SrCaYBiO6 [P-1], electrons by HSE06 + spin-orbit coupling => Seebeck coefficient (1e+18 cm⁻³ doping, 300 K) -462 μV/K, Seebeck coefficient (1e+19 cm⁻³ doping, 300 K) -272 μV/K, Seebeck coefficient (1e+20 cm⁻³ doping, 300 K) -127 μV/K, Seebeck coefficient (1e+21 cm⁻³ doping, 300 K) -53 μV/K
ZrInTlSe3 [P2_1/m] by r2SCAN+rVV10 => principal EFG component Vzz at the Zr site -1.35 ×10²¹ V/m², ηQ(Zr) 0.25, absolute value of the nuclear quadrupole coupling constant of zirconium 5.73 MHz, highest Zr NQR frequency 1.70 MHz
SnPt2TiSr [I-4m2] by rSCAN (remark: doubtful: it includes the strain energy of another functional's geometry) => E_f -0.82 eV/atom
wurtzite InAs [P63mc] by PBEsol => elastic constant C44 21.02 GPa, Hill-averaged Poisson ratio 0.302, longitudinal wave velocity of the polycrystalline aggregate 4.000 km s⁻¹, transverse sound velocity vt of the polycrystalline aggregate 2.131 km s⁻¹, elastic Debye temperature θD 232.9 K; vs experimental value: InAs (F-43m): Poisson's ratio 0.3, longitudinal speed of sound 4.35 km/s, transverse speed of sound 2.35 km/s; InAs (sphalerite, F-43m): Debye temperature 262 K (0 K)
SnZr3Se6Te2 [P3m1], at 4.5 GPa by LAK => density of states N(E) averaged over approximately EF ± 0.4 eV 0.191 states/eV per atom
FeBaS2O8 [P-3], neutral Fe self-interstitial, 36-atom supercell by r2SCAN+rVV10 => cell spin magnetic moment 16 μB, maximum atom-resolved spin moment 3.553 μB
Cu4Zr6TiSc [I4mm], (001)-plane biaxial strain: +2.4%, cell clamped out of plane by PBEsol => lowest q = 0 optical phonon frequency ν_opt (minus sign if imaginary) 64.08 1/cm
TaIrGe [F-43m], -2% biaxial strain in the (110) plane by PET-MAD-S 1.6 (machine-learned potential) => E_strained − E_unstrained 15.33 meV per atom, average in-plane stress (tensile positive) -7.187 GPa